Within r²SCAN+rVV10, Ca1 Ga4 V2 (I4/mmm, #139) is found to have a conventional cell volume of 224.9 Å³, a number of atoms in the cell of 14 and a volume per atom of 16.07 Å³.

Ca1 S3 Se1 Sn3 (P4/mmm, #123) was studied in r2SCAN meta-GGA, where its cell volume V equals 199.7 Å³ and its number of formula units Z equals 1.